DFT results

r²SCAN run on melt-quenched amorphous Al2HfO5, Nb_Al, site average, Fermi energy at the valence-band edge, relative to body-centred cubic niobium and face-centred cubic aluminum (remark: the same calculation in HSE06 failed its lab check; a learned potential made the glass) finished: formation energy (charge +2) = -2.44 eV, formation energy (charge +1) = 0.04 eV, formation energy (charge 0) = 3.36 eV, formation energy (charge -1) = 7.27 eV
r²SCAN run on orthorhombic Pd3In2P (space group Cmcm) finished: colour CIELAB (L*) = 78, colour CIELAB (a*) = 2, colour CIELAB (b*) = 5, colour CIELAB (C*) = 5
HSE06 with spin–orbit coupling run on hexagonal SrZnOSe (space group P63mc), n-type carriers finished: highest power factor over relaxation time (300 K) = 2.1 ×10¹⁰ W/(m K² s), highest power factor over relaxation time (600 K) = 5.7 ×10¹⁰ W/(m K² s), highest power factor over relaxation time (900 K) = 12 ×10¹⁰ W/(m K² s)
HSE06 with spin–orbit coupling run on rhombohedral Rb5InPb8 (space group R-3m), holes in the valence band finished: Seebeck coefficient at 900 K (doping 1e+19 per cm³) = 122 μV/K, Seebeck coefficient at 900 K (doping 1e+20 per cm³) = 272 μV/K, Seebeck coefficient at 900 K (doping 1e+21 per cm³) = 81 μV/K
r2SCAN with HSE06 band edges run on orthorhombic YAlO3 (space group Pnma), Eu_Y finished: zero phonon line (hole capture at charge -1) = 4.04 eV, relaxation energy (hole capture at charge -1) = 0.85 eV, mean phonon energy (hole capture at charge -1) = 69 meV, lower bound on the Huang Rhys factor (hole capture at charge -1) = 12.3, classical barrier to nonradiative capture (hole capture at charge -1) = 2.96 eV, emission peak if radiative (hole capture at charge -1) = 3.18 eV
r²SCAN run on Mg4Ag3Al (space group P4/mmm) finished: colour CIELAB (L*) = 93, colour CIELAB (a*) = -1, colour CIELAB (b*) = 2, colour CIELAB (C*) = 2
PET-MAD-S 1.6 (machine-learned potential) run on rhombohedral RbPdF6 (space group R-3m), (11-20) facet, film thickness 11.6 Å finished: surface energy = 0.14 J/m²
r²SCAN run on orthorhombic CoRhIr (space group Imm2) finished: reflectance (450 nm) = 73 %, reflectance (550 nm) = 73 %, reflectance (633 nm) = 72 %, reflectance (650 nm) = 72 %
r²SCAN run on monoclinic Ba3BiPd2O9 (space group C2/c) finished: mean Bader basin volume (Ba) = 22.8 Å³, mean Bader basin volume (Bi) = 13.2 Å³, mean Bader basin volume (Pd) = 11.0 Å³, mean Bader basin volume (O) = 13.0 Å³
r²SCAN run on hexagonal La6AuSn2 (space group P-62m) finished: resistivity times mean free path along worst axis = 53.8 ×10⁻¹⁶ Ω m², spin polarisation of current = 70 %
HSE06 run on monoclinic SrSeO4 (space group P21/c), Na_Sr finished: transition level above valence band (+1/-1) = 1.06 eV, transition level below conduction band (+1/-1) = 4.91 eV
r2SCAN+U run on orthorhombic MnO2 (space group Pbcn) finished: density = 5.28 g/cm³ [experiment: MnO2 (pyrolusite, P42/mnm): density 5.06 g/cm³ (from specific gravity)]